DFT results

AgMg2InS4 in Cm was studied in r2SCAN, where its highest polar longitudinal frequency equals 407 cm-1. BaTb2O4 in Pnma was studied in r2SCAN, where its highest polar longitudinal frequency equals 579 cm-1. Within r2SCAN, CsTa3O6(SeO3)2 in P-3m1 (remark: has imaginary modes) is found to have a highest polar longitudinal frequency of 985 cm-1. Within r2SCAN+U and HSE06, MgV4O9 in P4/n is found to have a highest polar longitudinal frequency of 1078 cm-1.